formula, space group, method, result
Sc10Ge3Bi3, P-62m, r2SCAN, Sc 3d orbital occupancy per atom 1.9; centre of gravity of the occupied Sc 3d states with respect to the Fermi energy -1.65 eV; Ge 4s orbital occupancy per atom 1.5; centre of gravity of the occupied Ge 4s states with respect to the Fermi energy -8.70 eV; Ge 4p orbital occupancy per atom 3.4; centre of gravity of the occupied Ge 4p states with respect to the Fermi energy -2.48 eV
Cs₂Co₂Mo₃O₁₂, "P2₁2₁2₁, no. 19", r2SCAN+U, O 2p orbital occupancy per atom 4.9; O 2p-band center vs. VBM (occupied states) -2.88 eV
C₄H₅CdN₃O₆, "P2₁/c, no. 14", r2SCAN+rVV10, N 2p orbital occupancy per atom 3.5; N 2p-band center vs. VBM (occupied states) -4.66 eV; H 1s orbital occupancy per atom 0.4; H 1s-band center vs. VBM (occupied states) -6.91 eV
Sn₂(BF₄)F₃, "Pnma, no. 62", r2SCAN+rVV10, Sn 5s orbital occupancy per atom 1.7; Sn 5s-band center vs. VBM (occupied states) -2.64 eV; Sn 5p orbital occupancy per atom 0.8; Sn 5p-band center vs. VBM (occupied states) -3.08 eV; B 2p orbital occupancy per atom 0.8; B 2p-band center vs. VBM (occupied states) -6.54 eV